rVV10 run on Ti₂PtS₄Se₂ [#156] finished: unit cell volume = 186.3 Å³, number of formula units Z = 1
PBEsol run on CoGe₂ [#64] finished: unit cell volume (24 atoms) = 337.4 Å³
PBEsol run on Ca₂NF [#227] finished: unit cell volume (64 atoms) = 962.6 Å³
PBEsol run on In2GaAlN4 [P3m1] finished: unit cell volume = 105.2 Å³, number of formula units Z = 1